First-principles data

formula & symmetry & case & functional & Seebeck coefficient at 300 K (doping 1e+18 per cm³) [μV/K] & Seebeck coefficient at 300 K (doping 1e+19 per cm³) [μV/K] & Seebeck coefficient at 300 K (doping 1e+20 per cm³) [μV/K] & Seebeck coefficient at 300 K (doping 1e+21 per cm³) [μV/K] \\
\hline
KPt2Se3 & R-3m & holes & HSE06+SOC & 584 & 387 & 200 & 66 \\